crystal, space group, functional, remark, result, measured
TaIrO₄, "I4₁md, No. 109", DFT-r2SCAN, -, maximum phonon wavenumber 845 cm^-1; mean vibrational frequency 390 cm^-1; θD (from mean phonon frequency) 748 K; largest gap in the phonon spectrum 65 cm^-1; ZPE 72.5 meV per atom; specific heat at constant volume at 298 K 0.250 J/g·K, -
Ni₅Ge₃, "C2/c, No. 15", DFT-r2SCAN, -, maximum phonon wavenumber 321 cm^-1; mean vibrational frequency 180 cm^-1; θD (from mean phonon frequency) 345 K; largest gap in the phonon spectrum 0 cm^-1; ZPE 33.4 meV per atom; specific heat at constant volume at 298 K 0.364 J/g·K, -
MgSrBaAs₂, "Cmc2₁, No. 36", r²SCAN+rVV10, -, maximum phonon wavenumber 294 cm^-1; highest zone-center longitudinal optical phonon frequency 294 cm^-1; mean vibrational frequency 139 cm^-1; θD (from mean phonon frequency) 267 K; largest gap in the phonon spectrum 19 cm^-1; ZPE 25.9 meV per atom, -
magnesium cyanamide, "R3̄m, No. 166", DFT-r2SCAN, -, maximum phonon wavenumber 2286 cm^-1; highest zone-center longitudinal optical phonon frequency 2284 cm^-1; mean vibrational frequency 598 cm^-1; θD (from mean phonon frequency) 1146 K; largest gap in the phonon spectrum 706 cm^-1; ZPE 111.1 meV per atom, -
Rb₃Sn₂S₂O₈Cl₃, "C2/m, No. 12", DFT-r2SCAN, -, maximum phonon wavenumber 1259 cm^-1; highest zone-center longitudinal optical phonon frequency 1258 cm^-1; mean vibrational frequency 335 cm^-1; θD (from mean phonon frequency) 644 K; largest gap in the phonon spectrum 301 cm^-1; ZPE 62.4 meV per atom, -
AlSe, P63mc, r²SCAN+rVV10, -, maximum phonon wavenumber 461 cm^-1; mean vibrational frequency 218 cm^-1; θD (from mean phonon frequency) 418 K; largest gap in the phonon spectrum 87 cm^-1; ZPE 40.5 meV per atom; specific heat at constant volume at 298 K 0.420 J/g·K, -
TiPaI₆, "P3̄1m, No. 162", r²SCAN+U+rVV10, -, maximum phonon wavenumber 206 cm^-1; highest zone-center longitudinal optical phonon frequency 204 cm^-1; mean vibrational frequency 91 cm^-1; θD (from mean phonon frequency) 175 K; largest gap in the phonon spectrum 11 cm^-1; ZPE 17.0 meV per atom, -
GaInO₃, "R3̄, No. 148", DFT-r2SCAN, -, maximum phonon wavenumber 666 cm^-1; mean vibrational frequency 353 cm^-1; θD (from mean phonon frequency) 677 K; largest gap in the phonon spectrum 0 cm^-1; ZPE 65.6 meV per atom; specific heat at constant volume at 298 K 0.414 J/g·K, -
VTa₂O₆, "C2/m, No. 12", r²SCAN+U, -, maximum phonon wavenumber 898 cm^-1; highest zone-center longitudinal optical phonon frequency 859 cm^-1; mean vibrational frequency 370 cm^-1; θD (from mean phonon frequency) 710 K; largest gap in the phonon spectrum 41 cm^-1; ZPE 68.8 meV per atom, -
Ni₂TiMgSb₂, "I4̄2d, No. 122", DFT-r2SCAN, -, maximum phonon wavenumber 288 cm^-1; highest zone-center longitudinal optical phonon frequency 288 cm^-1; mean vibrational frequency 195 cm^-1; θD (from mean phonon frequency) 375 K; largest gap in the phonon spectrum 10 cm^-1; ZPE 36.3 meV per atom, -
IrSnCrO₆, "P4₂nm, No. 102", r²SCAN+U, "may be too low, without LO-TO splitting", maximum phonon wavenumber 772 cm^-1, -
FeGeF₆, "P1̄, No. 2", r²SCAN+U, -, maximum phonon wavenumber 688 cm^-1; highest zone-center longitudinal optical phonon frequency 687 cm^-1; mean vibrational frequency 312 cm^-1; θD (from mean phonon frequency) 598 K; largest gap in the phonon spectrum 0 cm^-1; ZPE 58.0 meV per atom, -
Zn₃Zr₃N, "Fd3̄m, No. 227", DFT-r2SCAN, -, maximum phonon wavenumber 536 cm^-1; mean vibrational frequency 204 cm^-1; θD (from mean phonon frequency) 391 K; largest gap in the phonon spectrum 188 cm^-1; ZPE 37.9 meV per atom; specific heat at constant volume at 298 K 0.327 J/g·K, -
BiF3, Pnma, DFT-r2SCAN, -, maximum phonon wavenumber 476 cm^-1; highest zone-center longitudinal optical phonon frequency 475 cm^-1; mean vibrational frequency 204 cm^-1; θD (from mean phonon frequency) 392 K; largest gap in the phonon spectrum 0 cm^-1; ZPE 38.0 meV per atom, -
In₂Te₂Se, "Cc, No. 9", r²SCAN+rVV10, -, maximum phonon wavenumber 235 cm^-1; highest zone-center longitudinal optical phonon frequency 235 cm^-1; mean vibrational frequency 113 cm^-1; θD (from mean phonon frequency) 217 K; largest gap in the phonon spectrum 44 cm^-1; ZPE 21.0 meV per atom, -
KCa₁₂Si₄O₂₆S₂F, "R3̄m, No. 166", DFT-r2SCAN, -, maximum phonon wavenumber 1170 cm^-1; highest zone-center longitudinal optical phonon frequency 1169 cm^-1; mean vibrational frequency 412 cm^-1; θD (from mean phonon frequency) 790 K; largest gap in the phonon spectrum 187 cm^-1; ZPE 76.6 meV per atom, -
AuMgLaP₂, "P3m1, No. 156", DFT-r2SCAN, -, maximum phonon wavenumber 360 cm^-1; highest zone-center longitudinal optical phonon frequency 356 cm^-1; mean vibrational frequency 178 cm^-1; θD (from mean phonon frequency) 342 K; largest gap in the phonon spectrum 12 cm^-1; ZPE 33.1 meV per atom, -
Ag2Sc2GeO6, C2/m, DFT-r2SCAN, -, maximum phonon wavenumber 691 cm^-1; highest zone-center longitudinal optical phonon frequency 691 cm^-1; mean vibrational frequency 342 cm^-1; θD (from mean phonon frequency) 657 K; largest gap in the phonon spectrum 0 cm^-1; ZPE 63.6 meV per atom, -
LaAuOSe, Cmme, DFT-r2SCAN, -, maximum phonon wavenumber 514 cm^-1; highest zone-center longitudinal optical phonon frequency 514 cm^-1; mean vibrational frequency 175 cm^-1; θD (from mean phonon frequency) 335 K; largest gap in the phonon spectrum 17 cm^-1; ZPE 32.5 meV per atom, -
Mo₂Cs₃O₇Br, "P6₃/mmc, No. 194", DFT-r2SCAN, -, maximum phonon wavenumber 962 cm^-1; mean vibrational frequency 283 cm^-1; θD (from mean phonon frequency) 543 K; largest gap in the phonon spectrum 383 cm^-1; ZPE 52.7 meV per atom; specific heat at constant volume at 298 K 0.338 J/g·K, -
NiAs-type aluminum arsenide, -, DFT-r2SCAN, -, maximum phonon wavenumber 410 cm^-1; mean vibrational frequency 188 cm^-1; θD (from mean phonon frequency) 362 K; largest gap in the phonon spectrum 0 cm^-1; ZPE 35.0 meV per atom; specific heat at constant volume at 298 K 0.453 J/g·K, "AlAs (cubic, F-43m): Debye temperature = 417 K (300 K)"
gallium tantalate, "C2/m, No. 12", DFT-r2SCAN, -, maximum phonon wavenumber 1029 cm^-1; highest zone-center longitudinal optical phonon frequency 1029 cm^-1; mean vibrational frequency 383 cm^-1; θD (from mean phonon frequency) 735 K; largest gap in the phonon spectrum 76 cm^-1; ZPE 71.2 meV per atom, -
K2PtCl6-type cesium hexachlorotechnetate, -, r²SCAN+rVV10, -, maximum phonon wavenumber 344 cm^-1; highest zone-center longitudinal optical phonon frequency 341 cm^-1; mean vibrational frequency 151 cm^-1; θD (from mean phonon frequency) 290 K; largest gap in the phonon spectrum 84 cm^-1; ZPE 28.1 meV per atom, -
praseodymium scandium borate, "C2/c, No. 15", DFT-r2SCAN, -, maximum phonon wavenumber 1427 cm^-1; highest zone-center longitudinal optical phonon frequency 1427 cm^-1; mean vibrational frequency 524 cm^-1; θD (from mean phonon frequency) 1004 K; largest gap in the phonon spectrum 218 cm^-1; ZPE 97.4 meV per atom, -
MgHfO3, R3c, DFT-r2SCAN, -, maximum phonon wavenumber 762 cm^-1; mean vibrational frequency 367 cm^-1; θD (from mean phonon frequency) 705 K; largest gap in the phonon spectrum 130 cm^-1; ZPE 68.3 meV per atom; specific heat at constant volume at 298 K 0.377 J/g·K, -
VYS₃, "Pnma, No. 62", DFT-r2SCAN, "may be too low, without LO-TO splitting", maximum phonon wavenumber 345 cm^-1, -
strontium fluoroberyllate, "P2₁/c, No. 14", DFT-r2SCAN, -, maximum phonon wavenumber 957 cm^-1; highest zone-center longitudinal optical phonon frequency 957 cm^-1; mean vibrational frequency 343 cm^-1; θD (from mean phonon frequency) 659 K; largest gap in the phonon spectrum 192 cm^-1; ZPE 63.8 meV per atom, -
V₂CAs MAX phase, -, DFT-r2SCAN, -, maximum phonon wavenumber 642 cm^-1; mean vibrational frequency 324 cm^-1; θD (from mean phonon frequency) 622 K; largest gap in the phonon spectrum 187 cm^-1; ZPE 60.3 meV per atom; specific heat at constant volume at 298 K 0.424 J/g·K, "Debye temperature = 444 K (211 MAX phase, calorimetric)"
CrPTeS3, C2/m, r²SCAN+rVV10, -, maximum phonon wavenumber 599 cm^-1; highest zone-center longitudinal optical phonon frequency 599 cm^-1; mean vibrational frequency 244 cm^-1; θD (from mean phonon frequency) 468 K; largest gap in the phonon spectrum 117 cm^-1; ZPE 45.4 meV per atom, -
SrIn2S4, Cccm, r²SCAN+rVV10, -, maximum phonon wavenumber 373 cm^-1; mean vibrational frequency 184 cm^-1; θD (from mean phonon frequency) 352 K; largest gap in the phonon spectrum 0 cm^-1; ZPE 34.2 meV per atom; specific heat at constant volume at 298 K 0.361 J/g·K, -
Sr3CaRhO6, R-3c, DFT-r2SCAN, "may be too low, without LO-TO splitting", maximum phonon wavenumber 596 cm^-1, -
ZnMn2GeO6, R3, r²SCAN+U, -, maximum phonon wavenumber 669 cm^-1; mean vibrational frequency 375 cm^-1; θD (from mean phonon frequency) 719 K; largest gap in the phonon spectrum 15 cm^-1; ZPE 69.7 meV per atom; specific heat at constant volume at 298 K 0.543 J/g·K, -